* TiOsAl2 (space group F-43m): SevenNet-l3i5 (machine-learned potential) (remark: without LO-TO splitting) top optical phonon 360 cm⁻¹